Computed values

1. AlInGa2O6 (space group Cm): MACE-MPA-0 (machine-learned potential) volume of the conventional unit cell 227.9 Å³, number of formula units Z 2
2. monoclinic Hg₈S₆TeSe (space group Pm): Stillinger-Weber (force field) volume of the conventional unit cell 422.8 Å³, number of atoms in the cell 16
3. rhombohedral Sc₂Al₂C₂Sn (space group R3m): r²SCAN volume of the conventional unit cell (hexagonal axes, 21 atoms) 365.7 Å³
4. tetragonal Mg₂VO₄ (space group I4₁/amd): r2SCAN+U volume of the conventional unit cell 288.7 Å³, number of formula units Z 4
5. orthorhombic Ac₃RhO₇ (space group Cmcm): r²SCAN volume of the conventional unit cell (44 atoms) 686.8 Å³
6. monoclinic strontium tetrachloroaluminate (space group P2/c): r2SCAN+rVV10 volume of the conventional unit cell 598.6 Å³, number of formula units Z 2
7. AgMn2Se3 (space group Cmc21): r2SCAN+rVV10 volume of the conventional unit cell (Z = 4) 594.2 Å³, volume per atom 24.76 Å³
8. triclinic Cs₃SeS₄ (space group P1̄): r2SCAN+rVV10 volume of the conventional unit cell 1158 Å³, number of formula units Z 4
9. BPS4 (space group I222): rev-vdW-DF2 volume of the conventional unit cell (12 atoms) 258.6 Å³
10. orthorhombic BaCa₂MoN₄ (space group Pbca): r²SCAN volume of the conventional unit cell 1108 Å³, number of atoms in the cell 64, volume per atom 17.32 Å³
11. Hf2TiO6 (space group P42/mnm): r²SCAN volume of the conventional unit cell 212.4 Å³, number of formula units Z 2
12. monoclinic AgZnBSe₃ (space group Cc): r2SCAN+rVV10 volume of the conventional unit cell 485.8 Å³, number of atoms in the cell 24